Simulation summary

Ag₄Al₅ (P-1, #2) by HSE -> cell volume 150.4 Å³, number of atoms in the cell 9, volume per atom 16.71 Å³
rutile vanadium dioxide by LDA -> cell volume (Z = 2) 56.32 Å³, volume per atom 9.386 Å³
CsCl-type RhIn (Pm-3m, #221) by HSE -> cell volume 32.69 Å³, number of atoms in the cell 2
YGa₃O₆ (R3, #146) by GGA-PBE -> cell volume (hexagonal axes, Z = 3) 332.3 Å³
Fr₂CaCl₄ (I4/mmm, #139) by PET-MAD-S 1.6 (machine-learned potential) -> cell volume (14 atoms) 523.8 Å³
Ba₂SrUAs₄ (P2/m, #10) by r2SCAN+rVV10 -> cell volume 249.3 Å³, number of formula units Z 1
cubic scandium nitride by GGA-PBEsol -> cell volume (8 atoms) 89.46 Å³
V₃Ru₃Ga₂ (R3m, #160) by r²SCAN -> cell volume (hexagonal axes, Z = 3) 320.7 Å³
Zr2ZnAl3 (R-3m) by r²SCAN -> cell volume (hexagonal axes) 311.0 Å³, number of atoms in the cell 18
beta-diniobium carbide by r²SCAN -> cell volume (9 atoms) 126.5 Å³
YPd8Ga4 (I4/mmm) by r²SCAN -> cell volume 409.2 Å³, number of atoms in the cell 26, volume per atom 15.74 Å³
BeLi2GeSe4 (Ama2) by MACE-MPA-0 (machine-learned potential) (remark: doubtful: it relaxed to a cell whose proportions differ from the given one's by over 8%) -> cell volume (Z = 4) 757.6 Å³
ThP2O7 (R-3) by r²SCAN -> cell volume (hexagonal axes) 4169 Å³, number of formula units Z 24, volume per atom 17.37 Å³
CaCuMg₆O₈ (P4/mmm, #123) by r²SCAN -> cell volume (16 atoms) 159.7 Å³
TiZnInGa (Pmmm, #47) by r²SCAN -> cell volume 66.84 Å³, number of formula units Z 1, volume per atom 16.71 Å³
copper gallium diselenide (CuGaSe₂) (P-4m2, #115) by HSE -> cell volume (Z = 1) 88.44 Å³